First-principles data

DFT (PBEsol) run on Cu₂AlGaO₄ (P2/m) finished: unit-cell volume = 83.24 Å³, number of formula units Z = 1